compound  space group  case  method  mean distance to the nearest neighbour [Å]  mean distance from the La site to its 16 nearest neighbours [Å]
LaRuCoAs₂  I4̄m2  fixed SrRuCoAs₂ cell  r2SCAN  2.562  3.454